First-principles data

crystal, symmetry, functional, result
cubic Co1 Mn1 Ru1 Ta1, F-43m, r²SCAN, average volume of tantalum atoms by Bader partitioning 13.5 Å³; average volume of manganese atoms by Bader partitioning 11.0 Å³; average volume of cobalt atoms by Bader partitioning 13.4 Å³; average volume of ruthenium atoms by Bader partitioning 18.4 Å³
monoclinic Co3 Ni1 O8, C2/m, r2SCAN+U, "electron density-of-states effective mass 1.6 mₑ; CB effective density of states at 300 K 5.1e+19 cm^-3; energy distance to the next-lowest conduction band with the same spin orientation 0.07 eV; hole effective mass 6.3 mₑ; m*_DOS,h 17 mₑ; NV (300 K) 1.7e+21 cm^-3"